Task: estimate the DFT (r2SCAN) result for Mg4IrPdGe2 (P-6m2).
Answer: energy above the hull (EAH) 22 meV/atom, cohesive energy (E$_{coh}$) 3.73 eV/atom, DOS at the Fermi level 0.17 per eV per atom, Sommerfeld parameter γ from the bare DOS at E$_{F}$ 3.12 mJ/(mol K²), volumetric mass density 6.42 g/cm3 and heat of formation with spin-orbit effects included -0.493 eV/atom

Q: What does PBEsol+DMFT give for the Nb-Co-Pt compound NbCo$_{4}$Pt (F$\bar{4}$3m)?
A: The electronic specific-heat coefficient γ is 68.16 mJ/(mol K²).

Q: What does DFT (r2SCAN) give for CoZr$_{4}$S$_{8}$ (cobalt zirconium sulfide) (C2/m)?
A: The energy above the hull (EAH) is 19 meV/atom, the cohesive energy (E$_{coh}$) is 5.57 eV/atom, the DOS at the Fermi level is 0.32 per eV per atom, the Sommerfeld parameter γ from the bare DOS at E$_{F}$ is 9.8 mJ/(mol K²) and the volumetric mass density is 4.24 g/cm3.

Q: What does DFT (r2SCAN) give for Eu$_{3}$Al$_{2}$P$_{4}$ (europium aluminum phosphide) (C2/c)?
A: The energy above the hull (EAH) is 0.0 meV/atom, the cohesive energy (E$_{coh}$) is 4.23 eV/atom, the DOS at the Fermi level is 0.07 per eV per atom, the Sommerfeld parameter γ from the bare DOS at E$_{F}$ is 1.44 mJ/(mol K²) and the volumetric mass density is 4.97 g/cm3.
Measurements on Eu3Al2P4 (phase not stated) find a density of 4.858 g/cm³ (single crystal, 200 K, X-ray density, X-ray diffraction).

Task: estimate the DFT (r2SCAN) result for Rb2Cd2(SO4)3 (P213).
Answer: molar heat capacity at constant volume at 50 K 122 J/(mol K), molar heat capacity at constant volume at 100 K 200 J/(mol K), molar heat capacity at constant volume at 200 K 276 J/(mol K), molar heat capacity at constant volume at 298 K 329 J/(mol K), molar heat capacity at constant volume at 600 K 414 J/(mol K) and molar heat capacity at constant volume at 1000 K 448 J/(mol K)

Task: estimate the a learned potential, harmonic, at constant volume, without any electrons' part, on a structure that the potential relaxed and DFT didn't result for the Gd-Ni-Ga compound Gd$_{3}$Ni$_{6}$Ga$_{2}$ (Im$\bar{3}$m).
Answer: harmonic phonon heat capacity at 298 K calculated with a machine-learned potential 262 J/(mol K)

Q: What does DFT (r2SCAN) give for Ba1 O6 Te2 (Cmcm)?
A: The phonon entropy at 50 K is 24.3 J/(mol K), the phonon entropy at 100 K is 66.6 J/(mol K), the phonon entropy at 200 K is 144.0 J/(mol K), the phonon entropy at 298 K is 207.0 J/(mol K), the phonon entropy at 600 K is 342.0 J/(mol K) and the phonon entropy at 1000 K is 451.8 J/(mol K).

Q: What does DFT (r2SCAN) give for GdMgZn2 (Fm-3m)?
A: The energy above the hull (EAH) is 0.0 meV/atom, the cohesive energy (E$_{coh}$) is 2.51 eV/atom, the DOS at the Fermi level is 0.33 per eV per atom, the Sommerfeld parameter γ from the bare DOS at E$_{F}$ is 3.08 mJ/(mol K²) and the volumetric mass density is 6.52 g/cm3.

Task: estimate the r2SCAN, harmonic, at constant volume result for Ag1 In2 Sb1 Te2 (I$\bar{4}$m2).
Answer: isochoric heat capacity at 298 K from r2SCAN harmonic lattice dynamics 145.8 J/(mol K)

Q: What does PBEsol+DMFT give for ZrMnGaC (zirconium manganese gallium carbide) (P$\bar{6}$m2)?
A: The electronic specific-heat coefficient γ is 17.720 mJ/(mol K²).

Q: What does r2SCAN+rVV10 give for F10 Sr1 Te2 (C2/c)?
A: The phonon entropy at 50 K is 43 J/(mol K), the phonon entropy at 100 K is 120 J/(mol K), the phonon entropy at 200 K is 254 J/(mol K), the phonon entropy at 298 K is 356 J/(mol K), the phonon entropy at 600 K is 563 J/(mol K) and the phonon entropy at 1000 K is 724 J/(mol K).

Q: What does PBEsol+DMFT give for a (100)-oriented surface of Ta-Co-Al compound TaCo$_{2}$Al$_{5}$ (I4/mmm) (film thickness 5.8 Å)?
A: The electronic specific-heat coefficient γ is 31.008 mJ/(mol K²).